Simulation summary

* Na₃CrO₄(O₂)₂ (P2, no. 3): DFT-PBE M_tot per f.u. 3.0 Bohr magnetons